{"formula": "cubic manganese(II) oxide (100)/cubic boron phosphide (100) junction", "xc": "r2SCAN+rVV10", "shortest nearest-neighbour distance across the interface [angstrom]": 1.40, "potential step due to the interface dipole [eV]": -1.91}
{"formula": "CsNdO2", "sg": "No. 194", "case": "at 300 K", "xc": "r²SCAN", "κ_ph [W/mK]": 5.4, "k_L (no isotope scattering) [W/mK]": 5.5, "κ_L at 100 nm grain size [W/mK]": 4.1, "lattice contribution to the thermal diffusivity [mm²/s]": 2.9, "ρc_v [MJ/(m³ K)]": 1.84, "anharmonic phonon linewidth as a percentage of phonon frequency (weighted by heat capacity)": 2.7}
{"formula": "Sc4CoCu3", "sg": "No. 123", "case": "-3.6% biaxial strain in the (001) plane", "xc": "MACE-MPA-0 (machine-learned potential)", "E_strained − E_unstrained [meV atom⁻¹]": 20.16, "average in-plane normal stress (+ tensile, − compressive) [GPa]": -5.289}
{"formula": "NaBi2FeO6", "sg": "R3", "xc": "Boltzmann equation in the hybrid HSE06", "fractional contribution of the wave-like channel to κ_ph at T = 300 K (BTE, HSE06 force constants) [%]": 13.16, "mean fractional phonon linewidth ⟨Γ/ω⟩ at T = 300 K from HSE06 [%]": 3.6}
{"formula": "ZrFe4Zn8", "sg": "No. 139", "xc": "r²SCAN", "average partial charge on zirconium by Bader partitioning [e]": 1.54, "average partial charge on iron by Bader partitioning [e]": -0.07, "average partial charge on zinc by Bader partitioning [e]": -0.16}
{"formula": "C7H6N2S", "sg": "No. 11", "xc": "r2SCAN+rVV10", "isochoric specific heat capacity (298 K) [J g⁻¹ K⁻¹]": 0.969}
{"formula": "Y6Sc2CN", "sg": "No. 123", "case": "on the lattice of Y6Ga2CN", "xc": "LAK", "DOS within ~0.2 eV of E_F [states/eV per atom]": 1.200}
{"formula": "Hf2CuGa3", "sg": "No. 8", "xc": "r²SCAN", "nearest-neighbour bond length d(Cu–Ga) [angstrom]": 2.37, "minimum Ga–Ga interatomic distance [angstrom]": 2.49, "nearest-neighbour bond length d(Hf–Ga) [angstrom]": 2.82}
{"formula": "Cr2TiSe4", "sg": "No. 12", "xc": "r²SCAN", "modulus of elasticity in shear [GPa]": 44, "tensile modulus [GPa]": 110}
{"formula": "ZnPbTi4N2", "sg": "P-6m2", "xc": "rev-vdW-DF2", "remark": "doubtful: it includes the strain energy of another functional's geometry", "enthalpy of formation [eV per atom]": -1.06}
{"formula": "Ba2EuRuO6", "sg": "C2/m", "xc": "r2SCAN shifted to the HSE06 gap", "calculated absorption onset relative to the band gap [eV]": 0.09, "absorption threshold for vertical transitions at α = 10 μm⁻¹ [eV]": 2.41, "direct contribution to the absorption coefficient at 589 nm [per μm]": 0.00, "η_max of an ideal 0.5 μm thick solar cell (direct transitions only) [%]": 15.3}
{"formula": "KNa2PSe4", "sg": "No. 114", "xc": "HSE", "calculated band gap [eV]": 2.29}